Simulation summary

Crystal	Functional	Intrinsic carrier density at 300 K [cm^-3]	Intrinsic carrier density at 600 K [cm^-3]	Intrinsic carrier density at 900 K [cm^-3]
C15b Laves phase Cu4MgSn	HSE06 + spin-orbit coupling	1.6e+21	1.6e+21	1.6e+21